Calculated properties

r2SCAN+U run on majindeite (Mo₃Mg₂O₈) finished: energy above hull = 68 meV/atom, density = 5.41 g/cm³
r2SCAN+rVV10 run on RuAg₂BaCl₈ (P1̄) finished: energy above hull = 47 meV/atom, cohesive energy = 3.42 eV/atom, density = 4.26 g/cm³
r2SCAN+U run on CrK₄O₄ (P1̄) finished: energy above hull = 0.0 meV/atom, density = 2.74 g/cm³
r2SCAN+U run on nickel(II) selenate (NiSeO₄) (Pmn2₁) finished: energy above hull = 56 meV/atom, density = 4.89 g/cm³; vs experiment: NiSeO4 (NiSO4 type, Cmcm): density = 4.808 g/cm³ (298 K, X-ray density, X-ray powder diffraction)
DFT (r2SCAN) run on Sc₆SbSe₄ (Cmcm) finished: energy above hull = 43 meV/atom, cohesive energy = 4.88 eV/atom, density = 4.99 g/cm³, formation energy with spin-orbit coupling = -1.535 eV/atom
r2SCAN+rVV10 run on NbF5 (Pnma) finished: energy above hull = 14 meV/atom, cohesive energy = 5.21 eV/atom, density = 3.44 g/cm³; vs experiment: NbF5 (monoclinic, C2/m): density = 3.54 g/cm³ (single crystal)
r2SCAN+rVV10 run on AlGaAg₂Se₄ (I4̄) finished: energy above hull = 1 meV/atom, cohesive energy = 3.60 eV/atom, density = 5.35 g/cm³
DFT (r2SCAN) run on Y2ZnO4 (C2/m) finished: energy above hull = 63 meV/atom, cohesive energy = 6.18 eV/atom, density = 5.18 g/cm³
r2SCAN+rVV10 run on PuHgCsSe₃ (Cmcm) finished: energy above hull = 0.0 meV/atom, cohesive energy = 3.57 eV/atom, density = 7.11 g/cm³, formation energy with spin-orbit coupling = -1.336 eV/atom
r2SCAN+rVV10 run on C₁₆H₁₃AuCl₄N₂ (Pc) finished: energy above hull = 220 meV/atom, cohesive energy = 4.90 eV/atom, density = 2.22 g/cm³, formation energy with spin-orbit coupling = -0.115 eV/atom
r2SCAN+U run on VCa₂O₃ (P3̄m1) finished: energy above hull = 27 meV/atom, density = 4.03 g/cm³
DFT (r2SCAN) run on Be₂ZnBaF₈ (C2/m) finished: energy above hull = 36 meV/atom, cohesive energy = 4.97 eV/atom, density = 3.83 g/cm³
r2SCAN+U run on Ba3Cu2O4Cl2 (Pmma) finished: energy above hull = 0.0 meV/atom, density = 5.35 g/cm³; vs experiment: density = 5.44 g/cm³ (single crystal, 127 K, X-ray density, single-crystal X-ray diffraction)
r2SCAN+U run on FeLa₂LiO₆ (R3̄) finished: energy above hull = 0.0 meV/atom, density = 6.43 g/cm³
DFT (r2SCAN) run on LaCsO₂ (R3̄m) finished: energy above hull = 0.0 meV/atom, cohesive energy = 5.37 eV/atom, density = 5.94 g/cm³
r2SCAN+U+rVV10 run on CrK₄Cl₆ (P4/mnc) finished: energy above hull = 18 meV/atom, density = 2.40 g/cm³
DFT (r2SCAN) run on Fe₂Sr₂OS₂F₂ (I4/mmm) finished: energy above hull = 23 meV/atom, cohesive energy = 4.99 eV/atom, density = 4.62 g/cm³
DFT (r2SCAN) run on Tl₂Te₃O₇ (P1̄) finished: energy above hull = 0.0 meV/atom, cohesive energy = 3.61 eV/atom, density = 6.77 g/cm³, formation energy with spin-orbit coupling = -1.001 eV/atom
r2SCAN+rVV10 run on Hg₃K₂Si₂S₈ (C2) finished: energy above hull = 0.0 meV/atom, cohesive energy = 3.36 eV/atom, density = 4.41 g/cm³, formation energy with spin-orbit coupling = -0.805 eV/atom
r2SCAN+U run on Mn₃Rb₂O₄ (C2/c) finished: energy above hull = 0.0 meV/atom, density = 4.47 g/cm³
DFT (r2SCAN) run on MgTiSiO5 (P1) finished: energy above hull = 57 meV/atom, cohesive energy = 6.27 eV/atom, density = 3.54 g/cm³
r2SCAN+U run on brownmillerite FeMnCa₂O₅ finished: energy above hull = 6 meV/atom, density = 4.07 g/cm³
r2SCAN+U+rVV10 run on RuCu₅Br₁₂ (C2/m) finished: energy above hull = 12 meV/atom, density = 5.25 g/cm³
r2SCAN+rVV10 run on CsLaVSe4 (P21/m) finished: energy above hull = 62 meV/atom, cohesive energy = 4.50 eV/atom, density = 4.76 g/cm³